DFT results

We ran LDA on monoclinic Na2LiRh3O6 (C2/m) (remark: doubtful) and found that its effective mass of electrons is 1.23 m_0.